DFT results

Task: estimate the DFT (PBEsol) result for Co5Ni (P-62m).
Answer: current weighted mean free path at 300 K 63 nm and currents spin polarisation towards the majority 92 %

Q: What does r2SCAN+U give for CaLaNiO4 (I4mm)?
A: The quadrupole coupling size (La) is 58.8 MHz, the highest NQR line (La) is 12.6 MHz, the field gradient Vzz (Ni) is 0.70 ×10²¹ V/m², the field gradient's asymmetry (Ni) is 0.00, the quadrupole coupling size (Ni) is 2.72 MHz and the highest NQR line (Ni) is 1.36 MHz.

Task: estimate the r2SCAN+rVV10 result for RbNaTiBr6 (P312).
Answer: field gradient Vzz (Br) 20.8 ×10²¹ V/m², field gradient's asymmetry (Br) 0.07, quadrupole coupling size (Br) 155 MHz and highest NQR line (Br) 77.7 MHz

Task: estimate the r2SCAN-L result for SnHg4Se2Te3 (R3m) (remark: doubtful: it includes the strain energy of another functional's geometry).
Answer: energy of formation -0.08 eV per atom

Task: estimate the DFT (r2SCAN) result for CaLa2Pd4Al3 (P-4m2).
Answer: unscreened plasma energy of free electrons 3.58 eV, least unscreened plasma energy over polarisations 2.50 eV, lowest plasmon 11.75 eV, plasmonic quality −ε1/ε2 at 633 nm 0.39, sunlight absorbed by an opaque piece 38 % and daylight through a 10 nm film 39 %

Q: What does r2SCAN+rVV10 give for K2AgPS4 (P-1)?
A: The elastic constant (C44) is 7.7 GPa, the elastic constant (C55) is 9.4 GPa, the elastic constant (C66) is 12.8 GPa, the elastic constant (C14) is 0.4 GPa, the elastic constant (C15) is -2.6 GPa and the elastic constant (C16) is 3.5 GPa.

Task: estimate the DFT (r2SCAN) result for In2S3 (R-3) (at T = 300 K).
Answer: lattice thermal conductivity (a) 2.3 W/(m K), lattice thermal conductivity (b) 2.3 W/(m K) and lattice thermal conductivity (c) 1.8 W/(m K)

Task: estimate the r2SCAN+U result for Mn2PtO6 (P321).
Answer: effective density of valence states at 300 K 3.7e+20 per cm³, distance to the next valence band of its spin 0.03 eV and distance to the valence top of the other spin 0.03 eV

Q: What does DFT (r2SCAN) give for Mn2RuIr6 (P-1)?
A: The mean Bader charge (Mn) is 0.91 e, the mean Bader charge (Ru) is 0.21 e and the mean Bader charge (Ir) is -0.34 e.

Q: What does DFT (r2SCAN) give for ScNiZn5 (P4/mmm)?
A: The interband ε2 (3 eV) is 11 and the interband ε2 (5 eV) is 6.7.

Q: What does DFT (r2SCAN) give for Rb2ZrF6 (Cmcm)?
A: The nearest neighbours (Zr–F) is 2.05 Å and the nearest neighbours (Rb–F) is 2.81 Å.

Task: estimate the DFT (PBEsol) result for LiCrO2 (C2/m) (under biaxial strain of +0.75% in the (001) plane).
Answer: lattice constant a 4.890 Å, lattice constant b 2.927 Å, lattice constant c 5.060 Å, density 4.408 g/cm³, mean distance to the nearest neighbour 2.006 Å and shortest distance from O to its first shell of neighbours 1.987 Å

Task: estimate the DFT (r2SCAN) result for TiFe2Zn (P4/mmm).
Answer: net moment 0.70 μB per atom

Q: What does DFT (r2SCAN) give for the (111) surface of Pr3Tl5 (Cmcm) (ending in Pr over Pr and 2 Tl)?
A: The outer atoms move out from slab middle (Pr) is -0.27 Å.

Task: estimate the r2SCAN+U result for Sr2NiV11O22 (Pm).
Answer: volume 10.6 Å³ per atom

Task: estimate the r2SCAN+rVV10 result for Cs2MgZnP2 (Ibam).
Answer: electrons per atom (filled shells, Cs 5p) 5.9, band centre from the valence band top (filled shells, Cs 5p) -9.61 eV, electrons per atom (filled shells, Zn 3d) 10, band centre from the valence band top (filled shells, Zn 3d) -6.52 eV, electrons per atom (filled shells, P 3p) 4.9 and band centre from the valence band top (filled shells, P 3p) -1.66 eV